compound	symmetry	method	result
Rb4AuHCl2	P2/m	r2SCAN+rVV10	cell volume 279.8 Å³; number of atoms in the cell 8
tetragonal intermetallic In6GaBi	P4/mmm, #123	r2SCAN	cell volume (8 atoms) 210.3 Å³